DFT results

(10-10)-oriented trigonal In3Sb2 surface in P-3m1, thickness t = 4.2 Å | PBEsol (remark: doubtful) | mean density of states in a window of roughly ±0.2 eV centred on E_F 0.778 states/eV per atom
cubic TiPdCuIn in F-43m | AM05 | mean density of states in a window of roughly ±0.2 eV centred on E_F 0.493 states/eV per atom | average electron speed at the Fermi level 3.336 10⁵ m/s
HfNbFe in Imma, on the lattice of TaNbFe | LAK | mean density of states in a window of roughly ±0.2 eV centred on E_F 0.707 states/eV per atom
tetragonal Ag2NiSn in P4/nmm | LDA | mean density of states in a window of roughly ±0.2 eV centred on E_F 0.458 states/eV per atom
tetragonal ordered HfCuSn0.5Si0.5As in P-4m2 | mBEEF | mean density of states in a window of roughly ±0.2 eV centred on E_F 0.142 states/eV per atom
tetragonal HfAuSiAs in P4/nmm | r2SCAN | mean density of states in a window of roughly ±0.2 eV centred on E_F 0.177 states/eV per atom
Hf2ZrLiN in P4/mmm | HISS | mean density of states in a window of roughly ±0.2 eV centred on E_F 0.334 states/eV per atom
hexagonal Zr3Cu4Ga2 in P-62m | PBEsol | mean density of states in a window of roughly ±0.2 eV centred on E_F 0.598 states/eV per atom | Voigt–Reuss–Hill shear modulus 56.02 GPa | Young's modulus (Voigt–Reuss–Hill average) 148.3 GPa | elastic stiffness constant C11 208.9 GPa | elastic stiffness constant C12 73.97 GPa | elastic stiffness constant C13 132.7 GPa
orthorhombic ZrSi2CGe2 in Imm2, -1.5% biaxial strain parallel to (100) | PBEsol | mean density of states in a window of roughly ±0.2 eV centred on E_F 0.331 states/eV per atom | ⟨σ_∥⟩ (tension positive) -3.412 GPa
BaSr2Mg2In2 in R-3m, (11-20) surface, 13.0 Å film | AM05 | mean density of states in a window of roughly ±0.2 eV centred on E_F 0.754 states/eV per atom
V3Mo, film, in (100) orientation,, parent-cubic {100} orientation, thickness of about 9 Å, with replacement of the outermost vanadium by tantalum | PBEsol | mean density of states in a window of roughly ±0.2 eV centred on E_F 1.219 states/eV per atom
Zr4RuAlC2 in P-6m2, at 4 GPa | WC | mean density of states in a window of roughly ±0.2 eV centred on E_F 0.610 states/eV per atom